Calculated properties

Compound, Symmetry, System, Method, Remark, Result
Sr2MgH6, "P-3m1, no. 164", uniaxial strain ∥ [11-20]: +2%, PET-MAD-S 1.6+D3(BJ) (machine-learned potential), -, "strain energy 1.278 meV/atom; σ (uniaxial, tension positive) 1.705 GPa"
LuAu2, "P6/mmm, no. 191", uniaxial strain ∥ [0001]: +3.6%, r2SCAN+D4, doubtful, strain energy 8.750 meV/atom